* K₂HgF₅ (P4/mmm): PET-MAD-S 1.6 (machine-learned potential) unit cell volume 155.2 Å³, number of atoms in the cell 8
* Cs₂CuF₆ (I4/mmm): r2SCAN unit cell volume (18 atoms) 355.9 Å³, volume per atom 19.77 Å³
* Mg₃Ge₂Te₆ (P3̄1c): HSE06 unit cell volume 658.9 Å³, number of formula units Z 2
* KTlGeO₄ (P2₁/m): r2SCAN unit cell volume 228.3 Å³, number of formula units Z 2